First-principles data

| crystal | symmetry | method | result |
|---|---|---|---|
| BiLi₄Cs₂Sb | Pmm2 | MACE-MPA-0 (machine-learned potential) | volume of the unit cell 268.7 Å³; number of atoms in the cell 8 |
| AlPO₄ | I4̄ | PBE | volume of the unit cell (12 atoms) 189.5 Å³ |
| WPbCaO₆ | P312 | r²SCAN+rVV10 | cell volume 123.7 Å³; number of atoms in the cell 9; volume per atom 13.75 Å³ |
| LuZr12C8O8 | R-3m | r2SCAN | conventional cell volume (hexagonal axes) 1205 Å³; number of atoms in the cell 87 |
| Sn₁₁PtBa₄O₁₆ | Pm | r2SCAN | unit cell volume (Z = 1) 630.1 Å³ |
| AuScLa₂ | P4mm | vdW-DF | unit-cell volume 118.3 Å³; number of atoms in the cell 4; volume per atom 29.58 Å³ |
| Ta₃HfN₆ | C2/m | PBE | cell volume 251.8 Å³; number of formula units Z 2 |
| Y₂GaScInN₅ | Cm | r²SCAN+D3(BJ) | volume of the conventional unit cell 305.3 Å³; number of formula units Z 2; volume per atom 15.27 Å³ |